Calculated properties

compound & space group & system & method & remark & result \\
\hline
tetragonal Ti$_4$NbGa$_3$ & #140 & - & r2SCAN & - & nearest neighbours (Ga–Ga) 2.52 Å; nearest neighbours (Nb–Nb) 2.52 Å; nearest neighbours (Ti–Ga) 2.68 Å \\
monoclinic PdInF$_6$ & #14 & - & OFR2 & doubtful: it includes the strain energy of another functional's geometry & formation energy -1.9 eV/atom \\
Sr2ScGaO5 & Ima2 & Sr vacancy, in the growth that favours it most & r2SCAN with HSE06 band edges & further charges may be stable & formation energy with Fermi level in mid gap 0.90 eV \\
Sc4AsS2 & Cmcm & - & r2SCAN & - & volume 19 Å³/atom \\